Calculated properties

Within r2SCAN+rVV10, C$_{10}$H$_{13}$NOS (P-1) is found to have a bandgap pressure coefficient α$_P$ of -130 meV/GPa, a computed volume deformation potential of the band gap a$_V$ of 1.37 eV, a computed change in the smallest direct energy gap per unit volumetric strain of 1.42 eV and a bulk modulus B of 10.6 GPa. Within r2SCAN with HSE06 band edges, interstitial Mo in scheelite-type CaMoO4 (I41/a) (in the growth that favours it most) (remark: further charges may be stable) is found to have an E$_f$(q = +4, E$_F$ = E$_{VBM}$) of -7.58 eV, an E$_f$(q = +3, E$_F$ = E$_{VBM}$) of -6.14 eV, an E$_f$(q = +2, E$_F$ = E$_{VBM}$) of -4.09 eV and an E$_f$(q = 0, E$_F$ = E$_{VBM}$) of 2.63 eV. The Zr-Zr pair (Zr$_{Al}$–Zr$_{Al}$) in 2H-AlN was studied in PBE0, where its ε(+2/+1) − E$_v$ equals 3.84 eV, its ε(+1/0) − E$_v$ equals 4.44 eV, its ε(0/-1) − E$_v$ equals 5.17 eV and its ε(-1/-2) − E$_v$ equals 5.88 eV. Within r2SCAN+U, Ca5Cu2Rh2O12 (P1) is found to have a net magnetization of 0.00 Bohr magnetons per atom. In$_2$SeTe$_2$ (I4$_1$md) was studied in r2SCAN+rVV10, where its percent change in lattice parameter a per 1% change in volume equals 0.24 and its % change in c per 1% change in cell volume equals 0.52. I$_2$O$_4$Pb$_3$Te (Amm2) was studied in r2SCAN shifted to the HSE06 gap + SOC, where its RI at 589 nm (along a) equals 2.80, its real part of the refractive index for E ∥ b at 589 nm equals 2.78 and its c-axis refractive index at 589 nm equals 2.59. O$_2$Pb (I4/m) was studied in r2SCAN meta-GGA, where its principal EFG component V$_{zz}$ at the Pb site equals 16.4 ×10²¹ V/m² and its asymmetry parameter of the electric field gradient at Pb equals 0.50. Interstitial Be in BeO (P42/mnm) was studied in HSE06 hybrid DFT (remark: further charges may be stable), where its ε(+2/0) − E$_v$ equals 6.69 eV, its E$_c$ − ε(+2/0) equals 2.45 eV, its ε(0/-2) − E$_v$ equals 7.74 eV, its E$_c$ − ε(0/-2) equals 1.40 eV, its ε(-2/-3) − E$_v$ equals 8.09 eV and its E$_c$ − ε(-2/-3) equals 1.05 eV.